Computed values

compound & space group & functional & remark & result \\
\hline
AgCdF4 & P21/c, no. 14 & DFT-r2SCAN & - & unit-cell volume 180.4 Å³; number of atoms in the cell 12; volume per atom 15.03 Å³ \\
Ti3VMo4Pd4 & I4mm & SevenNet-0 (machine-learned potential) & - & unit cell volume 371.4 Å³; number of atoms in the cell 24; volume per atom 15.48 Å³ \\
orthorhombic-I ZrO2 & Pbca & rigid-ion Morse (force field) & - & cell volume V (24 atoms) 284.9 Å³ \\
SmOF & P4/nmm & DFT-PBEsol & - & volume of the conventional unit cell 74.04 Å³; number of atoms in the cell 6; volume per atom 12.34 Å³ \\
BiO2 & C2/c & SevenNet-0 (machine-learned potential) & - & unit cell volume (24 atoms) 359.0 Å³ \\
HoPt$_{2}$ intermetallic & Fd-3m & DFT-PBE & - & volume of the conventional unit cell (24 atoms) 451.4 Å³; volume per atom 18.81 Å³ \\
NiSc$_{7}$Br$_{12}$ (nickel scandium bromide) & R-3 & r2SCAN+rVV10 & - & volume of the conventional unit cell (hexagonal axes) 1552 Å³; number of atoms in the cell 60 \\
B$_{3}$N$_{3}$ScU$_{2}$ & Cmcm & DFT-r2SCAN & - & unit-cell volume 401.4 Å³; number of atoms in the cell 36 \\
Ba$_{2}$In$_{2}$Bi$_{5}$ intermetallic & P4/mmm & r2SCAN+rVV10 & - & unit-cell volume (Z = 1) 302.2 Å³; volume per atom 33.58 Å³ \\
HgSnAs$_{2}$ (mercury tin arsenide) & I-42d & PBE0 & - & unit cell volume (16 atoms) 454.0 Å³ \\
rock-salt YSe & Fm-3m & DFT (LDA) & - & volume of the unit cell (Z = 4) 178.8 Å³ \\
Sb4N6S & Pnnm & DFT-r2SCAN & - & cell volume 471.8 Å³; number of atoms in the cell 22; volume per atom 21.45 Å³ \\
BiBr$_{3}$ (bismuth bromide) & C2/m & HSE06+D3 & - & cell volume V (Z = 4) 546.7 Å³ \\
YPtBi & F-43m & DFT-r2SCAN & - & unit cell volume (Z = 4) 301.4 Å³ \\
Mg3Hg3Zn2O8 & P4mm & DFT-r2SCAN & - & volume of the unit cell (16 atoms) 188.0 Å³ \\
AgPtIn$_{3}$ intermetallic & P2/m & DFT-PBEsol & - & volume of the conventional unit cell 207.6 Å³; number of formula units Z 2; volume per atom 20.76 Å³ \\
Li$_{2}$BeCl$_{4}$ (lithium beryllium chloride) & P-42c & r2SCAN0 & - & unit-cell volume 383.3 Å³; number of formula units Z 2 \\
zinc-blende CSi & - & DFT-PBEsol & - & unit cell volume 82.58 Å³; number of atoms in the cell 8 \\
SrCaF$_{2}$ (strontium calcium fluoride) & R-3m & DFT (LDA) & - & cell volume (hexagonal axes) 256.8 Å³; number of formula units Z 3 \\
BCrF$_{5}$ & C2 & r2SCAN+U & - & unit cell volume 165.9 Å³; number of formula units Z 2 \\
TaNb3S8 & P2/m & MACE-MPA-0 (machine-learned potential) & doubtful: it relaxed to a cell whose proportions differ from the given one's by over 8% & cell volume 244.9 Å³; number of formula units Z 1; volume per atom 20.40 Å³ \\
Rb$_{3}$Rh$_{4}$F$_{16}$ (rubidium rhodium fluoride) & P-4m2 & DFT-r2SCAN & - & unit cell volume (Z = 1) 373.1 Å³ \\
CaMnN$_{3}$ (calcium manganese nitride) & Cmcm & DFT-r2SCAN & - & volume of the unit cell 252.2 Å³; number of formula units Z 4 \\
Zn$_{2}$Cu intermetallic & Fd-3m & DFT-PBE & - & unit cell volume 336.0 Å³; number of atoms in the cell 24; volume per atom 14.00 Å³ \\
LuAuSn & F-43m & DFT-r2SCAN & - & unit cell volume (Z = 4) 287.8 Å³ \\
EuIrAl$_{2}$ intermetallic & Cmcm & DFT-r2SCAN & - & volume of the unit cell (Z = 4) 331.4 Å³ \\
TaIrAgAl intermetallic & F-43m & DFT-PBEsol & - & unit-cell volume (16 atoms) 250.1 Å³ \\
MgHfF6 & Fm-3m & DFT-r2SCAN & - & conventional cell volume 502.9 Å³; number of formula units Z 4; volume per atom 15.72 Å³ \\
SrIn2As2 & R-3m & DFT-r2SCAN & - & cell volume (hexagonal axes, Z = 3) 428.6 Å³; volume per atom 28.57 Å³ \\
Cd$_{2}$SSe & P3m1 & DFT-PBEsol & - & volume of the unit cell 106.0 Å³; number of formula units Z 1; volume per atom 26.50 Å³ \\
SrCdGa$_{3}$ intermetallic & I-4m2 & DFT-r2SCAN & - & cell volume V (10 atoms) 221.0 Å³; volume per atom 22.10 Å³ \\
V$_{3}$CoIr$_{2}$ intermetallic & C2/m & DFT-HSE06 & - & volume of the conventional unit cell (12 atoms) 153.6 Å³; volume per atom 12.80 Å³ \\